DFT results

r2SCAN + spin-orbit coupling run on CaGa2As2 (P63/mmc), n-type carriers (remark: The undoped crystal's own electrons and holes change the coefficient by 10 μV/K or more up to 10¹⁹ per cm³ at 600 K and up to 10¹⁹ at 900 K, and the second set's often at heavier doping and lower temperature too. Those values hang on the gap, and on giving electrons and holes the same relaxation time. r2SCAN usually makes a gap too narrow. HSE06 gives these bands a gap of 0.47 eV) finished: Seebeck coefficient (1e+18 cm⁻³ doping, 900 K) = -23 uV/K, Seebeck coefficient (1e+19 cm⁻³ doping, 900 K) = -206 uV/K, Seebeck coefficient (1e+20 cm⁻³ doping, 900 K) = -240 uV/K, Seebeck coefficient (1e+21 cm⁻³ doping, 900 K) = -120 uV/K
HSE06 + spin-orbit coupling run on BiInO3 (Pnma), n-type carriers finished: Seebeck coefficient (1e+18 cm⁻³ doping, 900 K) = -729 uV/K, Seebeck coefficient (1e+19 cm⁻³ doping, 900 K) = -531 uV/K, Seebeck coefficient (1e+20 cm⁻³ doping, 900 K) = -335 uV/K, Seebeck coefficient (1e+21 cm⁻³ doping, 900 K) = -150 uV/K
r2SCAN + spin-orbit coupling run on LiBa2B5O10 (P21/m), hole transport (remark: The holes are so heavy that they may hop rather than move in bands, which the calculation assumes) finished: Seebeck coefficient (1e+18 cm⁻³ doping, 900 K) = 803 uV/K, Seebeck coefficient (1e+19 cm⁻³ doping, 900 K) = 605 uV/K, Seebeck coefficient (1e+20 cm⁻³ doping, 900 K) = 406 uV/K, Seebeck coefficient (1e+21 cm⁻³ doping, 900 K) = 210 uV/K
HSE06 + spin-orbit coupling run on Ba3SrGe2O8 (P-3m1), n-type carriers finished: Seebeck coefficient (1e+18 cm⁻³ doping, 900 K) = -516 uV/K, Seebeck coefficient (1e+19 cm⁻³ doping, 900 K) = -320 uV/K, Seebeck coefficient (1e+20 cm⁻³ doping, 900 K) = -142 uV/K
HSE06 + spin-orbit coupling run on Pb4Zr3TiO12 (Cm), electrons finished: Seebeck coefficient (1e+18 cm⁻³ doping, 900 K) = -605 uV/K, Seebeck coefficient (1e+19 cm⁻³ doping, 900 K) = -408 uV/K, Seebeck coefficient (1e+20 cm⁻³ doping, 900 K) = -224 uV/K, Seebeck coefficient (1e+21 cm⁻³ doping, 900 K) = -82 uV/K
HSE06 + spin-orbit coupling run on ScSbSe3 (R3m), n-type carriers finished: Seebeck coefficient (1e+18 cm⁻³ doping, 900 K) = -558 uV/K, Seebeck coefficient (1e+19 cm⁻³ doping, 900 K) = -401 uV/K, Seebeck coefficient (1e+20 cm⁻³ doping, 900 K) = -224 uV/K, Seebeck coefficient (1e+21 cm⁻³ doping, 900 K) = -122 uV/K
HSE06 + spin-orbit coupling run on GaNbO4 (Pnc2), holes finished: Seebeck coefficient (1e+18 cm⁻³ doping, 900 K) = 795 uV/K, Seebeck coefficient (1e+19 cm⁻³ doping, 900 K) = 597 uV/K, Seebeck coefficient (1e+20 cm⁻³ doping, 900 K) = 399 uV/K, Seebeck coefficient (1e+21 cm⁻³ doping, 900 K) = 205 uV/K
HSE06 + spin-orbit coupling run on Rb2Pt3S4 (Fmmm), holes finished: Seebeck coefficient (1e+18 cm⁻³ doping, 900 K) = 702 uV/K, Seebeck coefficient (1e+19 cm⁻³ doping, 900 K) = 504 uV/K, Seebeck coefficient (1e+20 cm⁻³ doping, 900 K) = 310 uV/K, Seebeck coefficient (1e+21 cm⁻³ doping, 900 K) = 139 uV/K
r2SCAN + spin-orbit coupling run on NbRhSn (F-43m), electrons (remark: The undoped crystal's own electrons and holes change the coefficient by 10 μV/K or more up to 10¹⁸ per cm³ at 900 K, and the second set's often at heavier doping and lower temperature too. Those values hang on the gap, and on giving electrons and holes the same relaxation time. HSE06 gives these bands a gap of 1.28 eV) finished: Seebeck coefficient (1e+18 cm⁻³ doping, 900 K) = -374 uV/K, Seebeck coefficient (1e+19 cm⁻³ doping, 900 K) = -395 uV/K, Seebeck coefficient (1e+20 cm⁻³ doping, 900 K) = -216 uV/K, Seebeck coefficient (1e+21 cm⁻³ doping, 900 K) = -92 uV/K
r2SCAN + spin-orbit coupling run on Ba2Ca2P2S (I4/mmm), hole transport (remark: The undoped crystal's own electrons and holes change the coefficient by 10 μV/K or more up to 10¹⁹ per cm³ at 900 K, and the second set's often at heavier doping and lower temperature too. Those values hang on the gap, and on giving electrons and holes the same relaxation time. r2SCAN usually makes a gap too narrow. HSE06 gives these bands a gap of 1.13 eV) finished: Seebeck coefficient (1e+19 cm⁻³ doping, 900 K) = 473 uV/K, Seebeck coefficient (1e+20 cm⁻³ doping, 900 K) = 309 uV/K, Seebeck coefficient (1e+21 cm⁻³ doping, 900 K) = 137 uV/K
HSE06 + spin-orbit coupling run on BiAs3S6 (P21/m), hole transport finished: Seebeck coefficient (1e+18 cm⁻³ doping, 900 K) = 673 uV/K, Seebeck coefficient (1e+19 cm⁻³ doping, 900 K) = 502 uV/K, Seebeck coefficient (1e+20 cm⁻³ doping, 900 K) = 306 uV/K, Seebeck coefficient (1e+21 cm⁻³ doping, 900 K) = 130 uV/K
HSE06 + spin-orbit coupling run on LiBiPd2O4 (P4/nmm), electrons finished: Seebeck coefficient (1e+18 cm⁻³ doping, 900 K) = -618 uV/K, Seebeck coefficient (1e+19 cm⁻³ doping, 900 K) = -420 uV/K, Seebeck coefficient (1e+20 cm⁻³ doping, 900 K) = -231 uV/K, Seebeck coefficient (1e+21 cm⁻³ doping, 900 K) = -95 uV/K
HSE06 + spin-orbit coupling run on Cs2ZrO3 (Cmcm), n-type carriers finished: Seebeck coefficient (1e+18 cm⁻³ doping, 900 K) = -677 uV/K, Seebeck coefficient (1e+19 cm⁻³ doping, 900 K) = -479 uV/K, Seebeck coefficient (1e+20 cm⁻³ doping, 900 K) = -284 uV/K, Seebeck coefficient (1e+21 cm⁻³ doping, 900 K) = -106 uV/K
r2SCAN + spin-orbit coupling run on ZnGa2Te2S2 (P1), n-type carriers finished: Seebeck coefficient (1e+18 cm⁻³ doping, 900 K) = -624 uV/K, Seebeck coefficient (1e+19 cm⁻³ doping, 900 K) = -428 uV/K, Seebeck coefficient (1e+20 cm⁻³ doping, 900 K) = -246 uV/K, Seebeck coefficient (1e+21 cm⁻³ doping, 900 K) = -109 uV/K
r2SCAN + spin-orbit coupling run on SbN2F5 (Immm), hole transport (remark: The holes are so heavy that they may hop rather than move in bands, which the calculation assumes) finished: Seebeck coefficient (1e+18 cm⁻³ doping, 900 K) = 880 uV/K, Seebeck coefficient (1e+19 cm⁻³ doping, 900 K) = 682 uV/K, Seebeck coefficient (1e+20 cm⁻³ doping, 900 K) = 483 uV/K, Seebeck coefficient (1e+21 cm⁻³ doping, 900 K) = 283 uV/K
HSE06 + spin-orbit coupling run on YAgS2 (P3m1), holes finished: Seebeck coefficient (1e+18 cm⁻³ doping, 900 K) = 756 uV/K, Seebeck coefficient (1e+19 cm⁻³ doping, 900 K) = 558 uV/K, Seebeck coefficient (1e+20 cm⁻³ doping, 900 K) = 360 uV/K, Seebeck coefficient (1e+21 cm⁻³ doping, 900 K) = 171 uV/K
r2SCAN + spin-orbit coupling run on 6H-CdI2 (P-3m1), n-type carriers finished: Seebeck coefficient (1e+18 cm⁻³ doping, 900 K) = -661 uV/K, Seebeck coefficient (1e+19 cm⁻³ doping, 900 K) = -463 uV/K, Seebeck coefficient (1e+20 cm⁻³ doping, 900 K) = -268 uV/K, Seebeck coefficient (1e+21 cm⁻³ doping, 900 K) = -102 uV/K
r2SCAN + spin-orbit coupling run on AgAlS2 (P3m1), hole transport finished: Seebeck coefficient (1e+18 cm⁻³ doping, 900 K) = 817 uV/K, Seebeck coefficient (1e+19 cm⁻³ doping, 900 K) = 618 uV/K, Seebeck coefficient (1e+20 cm⁻³ doping, 900 K) = 421 uV/K, Seebeck coefficient (1e+21 cm⁻³ doping, 900 K) = 231 uV/K
r2SCAN + spin-orbit coupling run on SrB2S4 (P21/c), n-type carriers finished: Seebeck coefficient (1e+18 cm⁻³ doping, 900 K) = -744 uV/K, Seebeck coefficient (1e+19 cm⁻³ doping, 900 K) = -545 uV/K, Seebeck coefficient (1e+20 cm⁻³ doping, 900 K) = -347 uV/K, Seebeck coefficient (1e+21 cm⁻³ doping, 900 K) = -152 uV/K
r2SCAN + spin-orbit coupling run on PtHg4 (Im-3m), hole transport (remark: The undoped crystal's own electrons and holes change the coefficient by 10 μV/K or more up to 10²¹ per cm³ at 300 K, up to 10²¹ at 600 K and up to 10²¹ at 900 K, and the second set's often at heavier doping and lower temperature too. Those values hang on the overlap, and on giving electrons and holes the same relaxation time. HSE06 gives these bands no gap) finished: Seebeck coefficient (1e+18 cm⁻³ doping, 900 K) = 39 uV/K, Seebeck coefficient (1e+19 cm⁻³ doping, 900 K) = 39 uV/K, Seebeck coefficient (1e+20 cm⁻³ doping, 900 K) = 39 uV/K, Seebeck coefficient (1e+21 cm⁻³ doping, 900 K) = 35 uV/K
r2SCAN + spin-orbit coupling run on HfTiO4 (I-4m2), electrons finished: Seebeck coefficient (1e+18 cm⁻³ doping, 900 K) = -684 uV/K, Seebeck coefficient (1e+19 cm⁻³ doping, 900 K) = -486 uV/K, Seebeck coefficient (1e+20 cm⁻³ doping, 900 K) = -288 uV/K, Seebeck coefficient (1e+21 cm⁻³ doping, 900 K) = -101 uV/K
r2SCAN + spin-orbit coupling run on InTeS (P21/c), hole transport (remark: The undoped crystal's own electrons and holes change the coefficient by 10 μV/K or more up to 10¹⁹ per cm³ at 300 K, up to 10²⁰ at 600 K and up to 10²⁰ at 900 K, and the second set's often at heavier doping and lower temperature too. Those values hang on the gap, and on giving electrons and holes the same relaxation time. r2SCAN usually makes a gap too narrow. HSE06 gives these bands a gap of 0.46 eV) finished: Seebeck coefficient (1e+18 cm⁻³ doping, 900 K) = 23 uV/K, Seebeck coefficient (1e+19 cm⁻³ doping, 900 K) = 38 uV/K, Seebeck coefficient (1e+20 cm⁻³ doping, 900 K) = 154 uV/K, Seebeck coefficient (1e+21 cm⁻³ doping, 900 K) = 112 uV/K
hybrid DFT (HSE06) run on rock-salt ErBi, hole transport finished: Seebeck coefficient (1e+18 cm⁻³ doping, 900 K) = -14 uV/K, Seebeck coefficient (1e+19 cm⁻³ doping, 900 K) = -14 uV/K, Seebeck coefficient (1e+20 cm⁻³ doping, 900 K) = -12 uV/K, Seebeck coefficient (1e+21 cm⁻³ doping, 900 K) = 14 uV/K
r2SCAN + spin-orbit coupling run on LiGaW2O8 (P2/c), hole transport (remark: The holes are so heavy that they may hop rather than move in bands, which the calculation assumes) finished: Seebeck coefficient (1e+18 cm⁻³ doping, 900 K) = 870 uV/K, Seebeck coefficient (1e+19 cm⁻³ doping, 900 K) = 672 uV/K, Seebeck coefficient (1e+20 cm⁻³ doping, 900 K) = 474 uV/K, Seebeck coefficient (1e+21 cm⁻³ doping, 900 K) = 274 uV/K